First-principles data

Formula & Symmetry & Case & Method & Result \\
\hline
Ba$_2$Pd(AsO$_4$)$_2$ & No. 12 & - & r2SCAN & mean on site force constant (Ba) 91 N/m; mean on site force constant (Pd) 335 N/m; mean on site force constant (As) 781 N/m; mean on site force constant (O) 250 N/m \\
CuAu-I ordered InGaAs$_2$ & No. 115 & nearest-neighbor $\mathrm{S_{As}}$–$\mathrm{Si_{In}}$ pair, long-range-ordered alloy & HSE06 & net spin moment (charge +2) 0 μB \\